CaPd2Sb (Pnma, No. 62) by r²SCAN → CIE L* 76, color coordinate a* -2, CIE 1976 b* coordinate 3, chroma C* 3
Ba2Au7Zn (P-4m2, No. 115) by r²SCAN → mean imaginary part of the interband dielectric function from 800 to 2500 nm 26